Computed values

Calculations on Ca2In (space group Pnma, #62) with GGA-PBEsol yield a unit cell volume (Z = 4) of 370.1 Å³.

With GGA-PBEsol, we obtain for Pa3Sb4 (space group I-43d, #220) a unit cell volume (Z = 4) of 734.9 Å³.

Calculations on Ag3Co2 (space group R-3m, #166) with SevenNet-l3i5 (machine-learned potential) yield a unit cell volume (hexagonal axes, 15 atoms) of 227.8 Å³ and a volume per atom of 15.19 Å³.

With MACE-MPA-0 (machine-learned potential), we obtain for CSi4 (space group C2/m, #12) a unit cell volume of 318.2 Å³ and a number of atoms in the cell of 20.

Calculations on Ge5Mn3Zn2 (space group Amm2, #38) with r²SCAN yield a unit cell volume (160 atoms) of 2869 Å³.

Calculations on O4TiV (space group Cmmm, #65) with r²SCAN yield a unit cell volume of 121.2 Å³ and a number of formula units Z of 2.

Calculations on PdSiTi (space group F-43m, #216) with r²SCAN yield a unit cell volume of 199.9 Å³, a number of atoms in the cell of 12 and a volume per atom of 16.66 Å³.

With r2SCAN+D3(BJ), we obtain for CdHgO6V2 (space group P1, #1) a volume of the unit cell of 148.9 Å³ and a number of atoms in the cell of 10.

Calculations on AuCuV2 (space group P4/mmm, #123) with DFT-LDA yield a unit cell volume of 52.80 Å³ and a number of formula units Z of 1.

With HSE, we obtain for Pt6TiW (space group P-6m2, #187) a conventional cell volume of 120.2 Å³, a number of formula units Z of 1 and a volume per atom of 15.03 Å³.

With r²SCAN, we obtain for TaRuCu2Pt2 (space group Imm2) a volume of the unit cell (12 atoms) of 172.6 Å³.

Calculations on BBeMoTa (space group Amm2, #38) with r²SCAN yield a cell volume V (8 atoms) of 90.80 Å³.

With PET-OMAD-S (machine-learned potential), we obtain for Hf2TaC2N (space group I4mm) a unit cell volume of 138.0 Å³ and a number of atoms in the cell of 12.

With r²SCAN, we obtain for Cu4MnTe4 (space group I-42m, #121) a unit cell volume (Z = 2) of 419.8 Å³.

Calculations on CaIrSi2Zn (space group I-4m2, #119) with r²SCAN yield a cell volume (Z = 2) of 168.5 Å³.

Calculations on AsLaPt (space group I4_1md, #109) with HSE yield a conventional cell volume (Z = 4) of 270.7 Å³.

Calculations on LaOs2Hg2C (space group P4/mmm) with OFR2 yield a unit cell volume of 108.8 Å³ and a number of formula units Z of 1.

With PET-MAD-S 1.6 (machine-learned potential), we obtain for CuRh2Zr3 (space group P4/mmm, #123) a volume of the unit cell (Z = 1) of 105.9 Å³.

With MACE-MPA-0 (machine-learned potential), we obtain for HfPtIn (space group P-62m) a unit cell volume (9 atoms) of 173.9 Å³.

Calculations on Ag2CuTaTe4 (space group P-42m, #111) with SevenNet-l3i5 (machine-learned potential) yield a unit cell volume of 260.1 Å³ and a number of formula units Z of 1.

Calculations on CdCuO2 (space group P2_1/c, #14) with r2SCAN+U yield a unit cell volume of 183.8 Å³ and a number of atoms in the cell of 16.

With r²SCAN, we obtain for GaHo2Rh3 (space group R-3m, #166) a volume of the conventional unit cell (hexagonal axes, 18 atoms) of 314.8 Å³ and a volume per atom of 17.49 Å³.

Calculations on ZnPt2Si2 (space group C2/m) with HSE12 yield a cell volume (Z = 2) of 159.4 Å³ and a volume per atom of 15.94 Å³.

Calculations on I4In2Mg (space group P4_2/mbc, #135) with r²SCAN yield a cell volume of 1244 Å³, a number of formula units Z of 4 and a volume per atom of 44.44 Å³.